RbPuO(AsO₄) (space group C2/c) was studied in r²SCAN+U, where its hull distance equals 31 meV per atom and its theoretical density equals 5.96 g/cm³.
Within r2SCAN meta-GGA, LaGdO2Te (space group I4mm) is found to have a hull distance of 13 meV per atom, a cohesive energy of 6.41 eV atom⁻¹, a theoretical density of 7.17 g/cm³ and a formation energy per atom including spin-orbit coupling of -3.229 eV atom⁻¹.
Within r2SCAN meta-GGA, La₂Ga₄O₉ (space group Pbam) is found to have a hull distance of 93 meV per atom, a cohesive energy of 5.57 eV atom⁻¹ and a theoretical density of 5.88 g/cm³.
Within r²SCAN+rVV10, CuAsCl (space group R3̄m) is found to have a hull distance of 8 meV per atom, a cohesive energy of 3.29 eV atom⁻¹ and a theoretical density of 4.66 g/cm³.
Within r2SCAN meta-GGA, KRhBeH₆ (space group P312) is found to have a hull distance of 43 meV per atom, a cohesive energy of 2.91 eV atom⁻¹ and a theoretical density of 2.78 g/cm³.
Within r2SCAN meta-GGA, Ca₃PuHf₂N₆ (space group C2/m) is found to have a hull distance of 13 meV per atom, a cohesive energy of 5.93 eV atom⁻¹, a theoretical density of 8.15 g/cm³ and a formation energy per atom including spin-orbit coupling of -1.695 eV atom⁻¹.
Within r²SCAN+rVV10, RbInS2 (space group I4/mcm) is found to have a hull distance of 24 meV per atom, a cohesive energy of 3.56 eV atom⁻¹ and a theoretical density of 4.10 g/cm³.
KEuPdO₃ (space group C2/m) was studied in r2SCAN meta-GGA, where its hull distance equals 0.0 meV per atom, its cohesive energy equals 4.55 eV atom⁻¹ and its theoretical density equals 6.28 g/cm³.
Within r2SCAN meta-GGA, NaBeN (space group Cmce) is found to have a hull distance of 0.0 meV per atom, a cohesive energy of 3.97 eV atom⁻¹ and a theoretical density of 2.36 g/cm³.
Within r²SCAN+rVV10, C13H12O5 (space group P21) is found to have a hull distance of 240 meV per atom, a cohesive energy of 5.06 eV atom⁻¹ and a theoretical density of 1.48 g/cm³.
Cs₂LiCu₃F₁₂ (space group R3̄m) was studied in r2SCAN meta-GGA, where its hull distance equals 0.0 meV per atom, its cohesive energy equals 3.62 eV atom⁻¹ and its theoretical density equals 4.43 g/cm³.
Within r²SCAN+rVV10, NaCl-type lithium iodide is found to have a hull distance of 0.0 meV per atom, a cohesive energy of 2.90 eV atom⁻¹, a theoretical density of 4.19 g/cm³ and a formation energy per atom including spin-orbit coupling of -1.350 eV atom⁻¹. Experiment gives it a cohesive energy of 529 kJ/mol (heats of formation), a density of 4.061 g/cm³ (NaCl structure, 298 K, X-ray density, X-ray diffraction) and a formation enthalpy of -270.3 kJ/mol (cubic, 298 K).
Within r²SCAN+rVV10, NdI₂Br (space group C2/m) (remark: 4f levels left out) is found to have a hull distance of 66 meV per atom, a theoretical density of 4.56 g/cm³ and a formation energy per atom including spin-orbit coupling of -1.751 eV atom⁻¹.
Within r²SCAN+U, CuAuF₆ (space group P2₁/c) is found to have a hull distance of 34 meV per atom, a theoretical density of 5.84 g/cm³ and a formation energy per atom including spin-orbit coupling of -1.382 eV atom⁻¹.
Mg₂ZnMoO₆ (space group R3) was studied in r2SCAN meta-GGA, where its hull distance equals 47 meV per atom, its cohesive energy equals 5.13 eV atom⁻¹ and its theoretical density equals 4.66 g/cm³.
Within r2SCAN meta-GGA, Na2BiNpO6 (space group P21/c) is found to have a hull distance of 59 meV per atom, a cohesive energy of 4.73 eV atom⁻¹, a theoretical density of 6.93 g/cm³ and a formation energy per atom including spin-orbit coupling of -2.133 eV atom⁻¹.